Simulation summary

* SrAl2ZrO6 (space group #164): MACE-MPA-0 (machine-learned potential) cell volume (10 atoms) 124.1 Å³, volume per atom 12.41 Å³
* Zn8Ta7O24(NSO3) (space group #6): r2SCANh cell volume (Z = 1) 577.7 Å³